Calculations on CoTaSi (space group Pnma) with r2SCAN meta-GGA (remark: metallic, and in good metals electrons carry most of the heat) yield a ratio of bulk modulus to shear modulus of 1.68, a longitudinal elastic wave velocity (vl) of 6.31 km/s, a speed of sound (transverse waves) of 3.63 km/s, a Debye sound velocity vD of 4.04 km/s, a Debye temp. of 511 K and a glass limit of κ_lat of 1.4 W/m-K.
Calculations on amorphous Si1O0.44N1.04 on 4H-SiC with r2SCAN with hybrid band edges (remark: a learned potential made the glass) yield a valence band step from Si₁O₀.₄₄N₁.₀₄ to 4H-SiC of 0.62 eV.
Calculations on Y₂S₃(101) (space group Pnma) (terminated by S over S and YS) with r2SCAN meta-GGA yield a surface energy per unit area of 0.79 J m⁻².
Calculations on Ag₄KCsTe₂Se (space group C2/m) with r2SCAN+rVV10 yield an average volume per atom of 29.0 Å³ per atom.
Calculations on D019 GaMn₃(303̄1) with r2SCAN meta-GGA yield a surface energy per unit area of 1.46 J m⁻².
With r2SCAN meta-GGA, we obtain for HgTe (space group C222) a calculated density of 8.581 g cm⁻³, an average nearest-neighbor distance of 2.879 Å and a mean interatomic distance between mercury and its 4 nearest neighbouring atoms of 2.879 Å. As measured, HgTe (zincblende, F-43m) has a density of 8.07 g/cm³.
Calculations on Ca₄OCl₆ (space group P6₃mc) with r2SCAN with spin–orbit coupling yield a SOC-corrected r2SCAN band gap of 6.11 eV.
Calculations on Ga₈AuPd₂ (space group C2/m) with r2SCAN meta-GGA yield a L* of 87, an a* coordinate in CIELAB color space of -1, a yellowness (b*) of 1 and a C* (CIELAB color) of 1.
With WC, we obtain for the neutral phosphorus vacancy (next to 3 Hf and 6 Rh) in RhHfP (space group P31m) (supercell size: 27 atoms) a density of states within about 0.4 eV of the Fermi energy of 0.468 states/eV per atom.
Calculations on VMg₂F₆ (space group P4₂/mnm) with Boltzmann equation in the hybrid HSE06 (remark: without scattering by spins) yield a ratio of maximum to minimum directional lattice thermal conductivity at 300 K from the Boltzmann transport equation with HSE06 of 1.35, a lowest principal lattice thermal conductivity (LTC) at 300 K from an HSE06 phonon BTE calculation of 12.18 W/m-K and a HSE06 lattice thermal conductivity κ_lat at 300 K, averaged over x, y and z of 13.59 W/m-K.
Calculations on substitutional sulfur on the tellurium site in Cd₄Se₃Te (space group Amm2) (substituted fraction x = 1/4) with PET-OMAD-S+D3(BJ) (machine-learned potential) yield a substitution energy of -0.92 eV.
Calculations on the ζ-Fe2N-structured Mo₂C(111)/Ag(001) interface with r2SCAN+rVV10 yield a separation work of 2.48 J m⁻², a min(W_sep, 2γ_metal) of 2.48 J m⁻², a contact angle of 23 ° and a metal–substrate distance of 1.36 Å.